Simulation summary

Al$_{6}$Ru (#63) by r²SCAN => formation energy -0.35 eV per atom
CrO$_{12}$Sc$_{6}$ (#148) by r²SCAN => formation energy -3.33 eV per atom